Computed values

| Formula | Space group | Functional | Result |
|---|---|---|---|
| Hf2N2S | P-3m1 | r2SCAN | cell volume V (Z = 1) 71.20 Å³ |
| antiperovskite CdNNi₃ | - | PBEsol | unit cell volume (Z = 1) 54.88 Å³ |
| AlZn₂ | No. 65 | r2SCAN | volume of the conventional unit cell 180.4 Å³; number of formula units Z 4 |
| C₂MnSc | No. 194 | r2SCAN | cell volume 85.12 Å³; number of atoms in the cell 8; volume per atom 10.64 Å³ |